First-principles data

Crystal	Space group	Method	Result
LaNi2Al3	P6/mmm	HSE12s	cell volume V (Z = 1) 100.8 Å³; volume per atom 16.81 Å³
monoclinic In2CaSi2	C2/m	HSE06 hybrid DFT	cell volume V 244.2 Å³; number of formula units Z 2